{"formula": "intermetallic MgPt", "sg": "P4/mmm", "xc": "DFT (r2SCAN)", "conventional cell volume [Å³]": 30.90, "number of formula units Z": 1}
{"formula": "Sc4PSeS2", "sg": "Imma", "xc": "PET-MAD-S 1.6 (machine-learned potential)", "conventional cell volume [Å³]": 598.0, "number of formula units Z": 4}
{"formula": "chromium phosphide", "sg": "I4/mmm", "xc": "DFT (PBEsol)", "conventional cell volume [Å³]": 54.50, "number of atoms in the cell": 4}
{"formula": "BaSO4", "sg": "P-1", "xc": "DFT (r2SCAN)", "conventional cell volume (Z = 2) [Å³]": 171.6, "volume per atom [Å³]": 14.30}
{"formula": "Ca2Fe3RhAs4", "sg": "P42/mcm", "xc": "DFT (PBEsol)", "conventional cell volume (Z = 2) [Å³]": 324.0}
{"formula": "actinium oxide", "sg": "P-3m1", "xc": "DFT (r2SCAN)", "conventional cell volume [Å³]": 91.70, "number of formula units Z": 1}
{"formula": "zinc blende scandium nitride", "xc": "DFT (LDA)", "conventional cell volume [Å³]": 109.9, "number of atoms in the cell": 8}
{"formula": "Ni3GaP3", "sg": "Cm", "xc": "r2SCAN+rVV10", "conventional cell volume [Å³]": 181.7, "number of atoms in the cell": 14, "volume per atom [Å³]": 12.98}
{"formula": "InGaO3", "sg": "R-3", "xc": "SevenNet-0 (machine-learned potential)", "conventional cell volume (hexagonal axes) [Å³]": 347.9, "number of atoms in the cell": 30, "volume per atom [Å³]": 11.60}
{"formula": "PbTaSbO6", "sg": "F-43m", "xc": "DFT (PBEsol)", "conventional cell volume (36 atoms) [Å³]": 492.0}
{"formula": "Nb4C2PS", "sg": "P-6m2", "xc": "DFT (PBEsol)", "conventional cell volume [Å³]": 106.8, "number of formula units Z": 1}
{"formula": "Ruddlesden–Popper potassium tetrafluoronickelate(II)", "xc": "PET-OMat-S (machine-learned potential)", "conventional cell volume (Z = 2) [Å³]": 219.0, "volume per atom [Å³]": 15.65}